* V2H (C222): DFT (r2SCAN) mean density of states in a window of roughly ±0.2 eV centred on EF 0.642 states/eV per atom, average Fermi velocity 3.544 10⁵ m/s, orientationally averaged unscreened plasma frequency 5.233 eV, direction-averaged ρλ 7.642 10⁻¹⁶ Ω m²